an Al (111) [Fm-3m]/CdO (100) [Fm-3m] stack was studied in r2SCAN+rVV10, where its shortest distance across the interface equals 1.85 Å and its interface dipole potential step ΔV equals 0.74 eV.

Within r2SCAN+rVV10, tetragonal RbLiMnTe2 (space group I-4m2) is found to have an electric field gradient V_zz at Rb of -0.50 ×10²¹ V/m², a (V_xx − V_yy)/V_zz at the Rb site of 0.00, a magnitude of the Rb quadrupole coupling constant of 1.62 MHz, a max. NQR freq. (Rb) of 0.810 MHz, an electric field gradient V_zz at Li of 0.00 ×10²¹ V/m² and an electric field gradient V_zz at Mn of 0.97 ×10²¹ V/m².

Within r²SCAN, orthorhombic Ba2MgP2 (space group Cmc21) (remark: signs depend on the cell's orientation) is found to have a NLO coefficient d33 of 27.3 pm/V, a NLO coefficient d31 of -12.3 pm/V and a NLO coefficient d32 of -8.03 pm/V.

Within r²SCAN, monoclinic YScO2(O2) (space group Cm) is found to have an rms displacement u_rms of O along [100] at T = 298 K of 0.070 Å, a root-mean-square displacement of oxygen atoms along b at 298 K of 0.077 Å and a root-mean-square displacement of oxygen along the c axis at 298 K of 0.074 Å.

monoclinic NaSnF2Cl (space group P21/m) was studied in HISS, where its calculated smallest direct gap equals 5.132 eV.

Within r2SCAN+rVV10, non-crystalline In0.68Sn0.23Si0.09O1.66 (remark: a learned potential made the glass) is found to have a vibrational specific heat (harmonic, T = 100 K) of 0.165 kJ/(kg K), a vibrational specific heat (harmonic, T = 150 K) of 0.242 kJ/(kg K), a vibrational specific heat (harmonic, T = 200 K) of 0.300 kJ/(kg K), a vibrational specific heat (harmonic, T = 250 K) of 0.344 kJ/(kg K), a vibrational specific heat (harmonic, T = 300 K) of 0.376 kJ/(kg K) and a vibrational specific heat (harmonic, T = 400 K) of 0.417 kJ/(kg K).

tetragonal BaBi4O6Cl2 (space group I4/mmm) was studied in r2SCAN+rVV10, where its electronic DOS at the Fermi energy equals 0.078 per eV per atom.

Within r2SCAN+rVV10, Tl9YSe6 (space group I4/m) is found to have an average Tl Bader charge of 0.46 e, an average Y Bader charge of 1.93 e and an average Se Bader charge of -1.02 e.

Electrons in Ba3B2N4 (space group P212121) was studied in HSE06 + SOC, where its absolute Seebeck coefficient S(T = 600 K) at doping level N = 1e+18 cm⁻³ equals -619 μV/K, its absolute Seebeck coefficient S(T = 600 K) at doping level N = 1e+19 cm⁻³ equals -420 μV/K, its absolute Seebeck coefficient S(T = 600 K) at doping level N = 1e+20 cm⁻³ equals -224 μV/K and its absolute Seebeck coefficient S(T = 600 K) at doping level N = 1e+21 cm⁻³ equals -55 μV/K.

The (01-2) surface of LiBa4Ge2ON5 (space group P-1) was studied in r²SCAN, where its surface ionization energy equals 1.98 eV.

Within HSE06, orthorhombic Y2W2O9 (space group Pbcn) is found to have a calculated band gap of 3.76 eV.

The (100) face of cubic LiSbSe2 (space group Fd-3m) was studied in r2SCAN+rVV10, where its surface energy γ equals 0.37 J/m².

Negative charge carriers (e⁻) in rhombohedral AuAlS2 (space group R-3m) was studied in HSE06 + SOC, where its maximum power factor per unit relaxation time (PF/τ) at 300 K equals 8.4 ×10¹⁰ W/(m K² s), its maximum power factor per unit relaxation time (PF/τ) at 600 K equals 22 ×10¹⁰ W/(m K² s) and its maximum power factor per unit relaxation time (PF/τ) at 900 K equals 40 ×10¹⁰ W/(m K² s).

AgSnGaF6 (space group P312) was studied in HSE06, where its calculated smallest direct gap equals 4.672 eV.

Within PET-OMat-S (machine-learned potential), hexagonal ordered Mg0.5Zn0.5S0.5Se0.5 (space group P63mc) (at 1 GPa) is found to have a direction-averaged lattice contribution to the thermal conductivity at 300 K of 11.79 W m-1 K-1, a κ_lat ⊥ c at 300 K of 13.60 W m-1 K-1, a phonon thermal conductivity along the c-axis at 300 K of 8.175 W m-1 K-1 and an average κ_L at 300 K (isotopically pure) of 12.31 W m-1 K-1.

orthorhombic Mg5Ga (space group Amm2) was studied in r²SCAN, where its interband ε_2 at 0.5 eV equals 101, its interband ε_2 at 0.75 eV equals 115, its interband ε_2 at 1 eV equals 102, its interband ε_2 at 1.25 eV equals 57, its interband ε_2 at 1.5 eV equals 33 and its interband ε_2 at 2 eV equals 15.